DFT results

Bi2CoSnO6 (space group Pc) by r²SCAN+U+rVV10 → total spin moment 0.00 μB/formula unit